Computed values

Within DFT-r2SCAN, Ca$_{2}$IrPdZn (Imm2) is found to have a formation energy of -0.59 eV per atom.
Within DFT-r2SCAN, PdPtF$_{5}$ (C2/c) is found to have a formation energy of -1.35 eV per atom.
Within rVV10, monoclinic germanium phosphide is found to have a formation energy of -0.01 eV per atom. Measurements on GeP (C2/m) find a formation enthalpy of -21 kJ/mol (298.15 K).
MoRe$_{5}$B$_{2}$ (Amm2) was studied in DFT-r2SCAN, where its formation energy equals -0.25 eV per atom.